Task: estimate the hybrid DFT (HSE06) result for Mg2RuIn in P63/mmc (remark: doubtful: it includes the strain energy of another functional's geometry).
Answer: enthalpy of formation -0.1 eV per atom

Q: What does DFT (r2SCAN) give for In2Ga2N3As in Pmm2 (+2.4% biaxial strain in the (010) plane)?
A: The lowest optical phonon frequency at Γ (imaginary shown as negative) is 65.12 1/cm.

Q: What does DFT (r2SCAN) give for rhombohedral AlB8 in No. 166?
A: The magnetic moment per atom is 0.0 μB/atom.

Task: estimate the r²SCAN+U shifted to the HSE06 gap result for tetragonal CaVF4 in No. 109.
Answer: photon energy hν at the 1 per micron onset of direct absorption 4.66 eV, theoretical absorption onset energy minus bandgap 1.23 eV, photon energy hν at the 10 per micron onset of direct absorption 9.46 eV, α at 589 nm (direct transitions only) 0.00 per μm and ideal solar cell efficiency η (thickness L = 0.5 μm, direct absorption) 0.0 %

Q: What does MACE-MPA-0 (machine-learned potential) give for monoclinic ordered TiV2Mo0.5W0.5Si2 in No. 8?
A: The volume is 14 Å^3/atom.

Task: estimate the DFT (r2SCAN) result for SrAgAu in P-6m2.
Answer: product of resistivity and electron mean free path along the least favourable axis 26.7 ×10⁻¹⁶ Ω m²

Q: What does DFT-PBEsol give for tetragonal MnCuN in No. 129 (at 12 GPa)?
A: The mean density of states in a window of roughly ±0.2 eV centred on EF is 0.395 states/eV per atom, the degree of spin polarisation around EF is 13.06 % and the largest local spin magnetic moment μ_spin is 2.341 μB.

Task: estimate the r²SCAN+rVV10 result for VBr3F6 in P-1.
Answer: zz component of the V electric-field-gradient tensor in its principal axis system -2.80 ×10²¹ V/m², asymmetry parameter η of the V EFG tensor 0.09, magnitude of e²qQ/h at the V site 3.53 MHz and highest pure quadrupole resonance frequency of vanadium 0.755 MHz

Task: estimate the r²SCAN+rVV10 result for Na2Ag2PuTe4 in C2/m.
Answer: largest sphere-integrated spin magnetic moment 4.75 μB

Task: estimate the DFT (r2SCAN) result for monoclinic Y2MgHfO6 in No. 14.
Answer: elastic tensor component C11 292 GPa, elastic tensor component C12 117 GPa, elastic tensor component C13 102 GPa, elastic tensor component C22 326 GPa, elastic tensor component C23 121 GPa and elastic tensor component C33 198 GPa

Q: What does hybrid DFT (HSE06) give for Al2GeO5 in Pnnm?
A: The enthalpy of formation is -2.6 eV per atom.

Task: estimate the hybrid DFT (HSE06) result for tetragonal Ge3Se4Br4 in No. 111.
Answer: theoretical electronic band gap 2.3 eV

Q: What does r²SCAN+rVV10 give for tetragonal NH4GaF4 in No. 140?
A: The enthalpy of formation is -1.8 eV per atom.

Q: What does DFT (r2SCAN) give for monoclinic Ni3PdCu in No. 12?
A: The zz component of the Pd electric-field-gradient tensor in its principal axis system is 1.12 ×10²¹ V/m², the asymmetry parameter η of the Pd EFG tensor is 0.80, the magnitude of e²qQ/h at the Pd site is 17.9 MHz, the highest pure quadrupole resonance frequency of palladium is 4.90 MHz, the zz component of the Cu electric-field-gradient tensor in its principal axis system is 0.54 ×10²¹ V/m² and the asymmetry parameter η of the Cu EFG tensor is 0.64.

Q: What does r²SCAN+rVV10 give for triclinic Hg2CdF8 in No. 2?
A: The mean net atomic charge of Hg from Bader analysis is 1.64 e, the mean net atomic charge of Cd from Bader analysis is 1.57 e and the mean net atomic charge of F from Bader analysis is -0.61 e.

Task: estimate the DFT (r2SCAN) result for Chevrel-phase NdMo6Se8.
Answer: elastic tensor component C15 -0.4 GPa

Q: What does r²SCAN+rVV10 give for Ca2In2S5 in P-3m1?
A: The me* in the ab plane is 0.21 m0 and the electron effective mass along the c axis is 0.41 m0.

Q: What does DFT (r2SCAN) give for orthorhombic Ge3TiO8 in No. 47?
A: The Debye temperature ΘD from the average sound velocity is 760.8 K.

Task: estimate the r²SCAN+rVV10 shifted to the HSE06 gap result for monoclinic K2Au2ThTe4 in No. 12.
Answer: refractive index (589 nm, 15° from c) 3.19, index of refraction at 589 nm along a principal axis tilted 35° from a 3.51 and b-axis refractive index at 589 nm 3.94

Task: estimate the Boltzmann transport at a constant relaxation time (r²SCAN's bands fitted to HSE06's, with spin-orbit coupling) result for monoclinic AgHg2AlTe4 in No. 7 (temperature: 300, bands: hse06, doping: 19).
Answer: thermoelectric power from the band structure alone for 10¹⁹ electrons/cm³ at room temperature -57 uV/K, electron conductivity effective mass at room temperature and a carrier concentration of 10¹⁹ cm⁻³ 0.11 m0, Nv*K* for 10¹⁹ electrons/cm³ at room temperature 0.7, peak thermoelectric power factor (PF) for electrons at room temperature with a constant relaxation time of 10 fs 1.1 μW/(cm K²), n-type PF_max (best axis, 300 K, τ = 10 fs) 1.2 μW/(cm K²) and peak σS² along the most favorable axis relative to σS² along the least favorable axis at equal n-type doping (300 K) 1.2

Q: What does DFT (r2SCAN) give for hexagonal Zr3PdCu2Al3 in No. 189?
A: The modulus of rigidity (G) is 76.1 GPa, the Young's modulus of elasticity is 193 GPa, the Poisson's ratio is 0.27, the calculated density is 6.42 g/cm^3, the bulk modulus B is 137 GPa and the universal anisotropy index A^U is 0.36.

Q: What does r²SCAN+rVV10 give for BaAg2SiSe2S2 in C2?
A: The modulus of rigidity (G) is 18.5 GPa, the Young's modulus of elasticity is 49.0 GPa, the Poisson's ratio is 0.32, the calculated density is 5.18 g/cm^3, the bulk modulus B is 42.7 GPa and the universal anisotropy index A^U is 0.70.

Task: estimate the r²SCAN with HSE06 band edges result for a missing Si atom (v_Si) in tetragonal BeZnSi2As4 in No. 82 (site 2b at 0 0 0.5, in the growth that favours it most) (remark: further charges may be stable).
Answer: E_f(q = +2, EF = E_VBM) 1.72 eV, E_f(q = +1, EF = E_VBM) 1.83 eV, E_f(q = 0, EF = E_VBM) 2.13 eV, E_f(q = -1, EF = E_VBM) 3.74 eV, E_f(q = -2, EF = E_VBM) 4.70 eV and E_f(q = -3, EF = E_VBM) 6.05 eV

Task: estimate the DFT (r2SCAN) result for Y4CTe2S in P2/m.
Answer: real part of the relative permittivity at 633 nm 6.4 and ε2 at 633 nm 7.8

Task: estimate the DFT-PBEsol result for tetragonal ZrNi2P2 in No. 139 (-0.5% biaxial strain in the (100) plane).
Answer: volume 13 Å^3/atom

Q: What does DFT (r2SCAN) give for monoclinic Ba8AgGe2 in No. 12?
A: The NN Ba–Ge separation is 3.30 Å and the NN Ba–Ag separation is 3.41 Å.

Q: What does DFT (r2SCAN) give for the amorphous ZrO2–largely disordered Ba3Lu interface, with 4.5 interfacial O atoms per nm² (remark: a learned potential made the glass; this method failed its lab check)?
A: The effective workfunction Φ_eff is 3.462 eV.

Task: estimate the DFT (LDA) result for ZrAgGa in Amm2.
Answer: mean density of states in a window of roughly ±0.4 eV centred on EF 0.640 states/eV per atom

Task: estimate the PET-MAD-S 1.6 (machine-learned potential) result for PtGaSi in F-43m.
Answer: lowest optical phonon frequency at Γ (imaginary shown as negative) 188.1 1/cm

Task: estimate the DFT (r2SCAN) result for rhombohedral MnCr2HfS6 in No. 146.
Answer: magnitude of e²qQ/h at the Hf site 133 MHz and highest pure quadrupole resonance frequency of hafnium 28.4 MHz

Task: estimate the r²SCAN+rVV10 result for monoclinic MnSnS3 in No. 11 (spins alternating (010) planes).
Answer: magnetic moment per atom 0.0 μB/atom

Q: What does r²SCAN with HSE06 band edges give for YNi/AlGaN2(0001) (remark: this method failed its lab check)?
A: The electron barrier height is 1.00 eV and the hole barrier height is 3.19 eV.